Calculated properties

We ran r2SCAN+U on Ca4MnFe3O10 (P2_1/c) and found that its hole mass (along a) is 4.4 m_e and its hole mass (along b) is 4.7 m_e.
When SrRhZnGa (R3m) is calculated with r2SCAN meta-GGA, the width of hyperbolic range is 0.00 eV and the mean interband ε2 from 800 to 2500 nm is 27.
We ran r2SCAN+rVV10 on SrGeSe2 (Pmc2_1) (calculated at 300 K) and found that its lattice thermal conductivity (a) is 3.0 W/(m K), its lattice thermal conductivity (b) is 2.3 W/(m K) and its lattice thermal conductivity (c) is 1.6 W/(m K).
When LaIr4B4 (P4_2/n) is calculated with r2SCAN meta-GGA, the absorption of a small sphere in water (400 to 700 nm) is 11 μm²/μm³ and the absorption of a small sphere in water (700 to 1350 nm) is 4.9 μm²/μm³.
When Na4Ac3SbS8 (R-3m) is calculated with r2SCAN+rVV10, the hole mass (in the ab plane) is 0.71 m_e and the hole mass (along c) is 1.7 m_e.
When a tetragonal Zr3Ge(110)/orthorhombic GdScO3(100) stack is calculated with r2SCAN+rVV10, the shortest distance across is 2.06 Å and the interface dipole is 1.32 eV.
When Sc3Ni2Zn4 (C2/m) is calculated with r2SCAN meta-GGA, the formation energy is -0.40 eV/atom.
When Sc3Pt4Zn (P4/mmm) is calculated with r2SCAN meta-GGA, the absorption of a small sphere in water (400 to 700 nm) is 20 μm²/μm³ and the absorption of a small sphere in water (700 to 1350 nm) is 7.6 μm²/μm³.